Nb₂Mo₃Se₁₀ (Cm), -3.6% (001) biaxial strain by r²SCAN+D3(BJ) -> average volume per atom 20 Å^3/atom